Calculated properties

GGA-PBEsol predicts that Ti2Cr2C3 [C2/m] has a formation energy per atom of -0.6 eV/atom. r²SCAN+rVV10 gives In2SiSeS2 [P-1] a second-order elastic constant C45 of -0.2 GPa, a second-order elastic constant C46 of 2.0 GPa and a second-order elastic constant C56 of 0.1 GPa. r²SCAN gives CuGe2O5 [P1] a density of 6.18 g/cm^3, an energy above the convex hull of competing phases of 24 meV per atom and a cohesion energy of 4.76 eV/atom. r²SCAN+U predicts that Mo3AlSr6O14 [C2] has a Pugh's ratio B/G of 1.95, a longitudinal sound velocity of 6.67 km s⁻¹, a vt of 3.68 km s⁻¹, an average acoustic velocity of 4.10 km s⁻¹, a Debye temperature θD of 516 K and a κ_min of 1.4 W/m·K.